monoclinic Al$_2$Se$_3$ (Cc, monoclinic), vacancy on the selenium sublattice (V$_{\mathrm{Se}}$), on the 4a site, fractional coordinates 0.36, 0.41, 0.12
functional: r²SCAN with HSE06 band edges
remark: further charges may be stable
transition level above valence band (+2/0): 0.83 eV
transition level below conduction band (+2/0): 2.06 eV